First-principles data

When Ir(001) on MgWO4(010) (wolframite structure) is calculated with r²SCAN+rVV10 with HSE06 band edges, the n-type Schottky barrier height is 1.10 eV.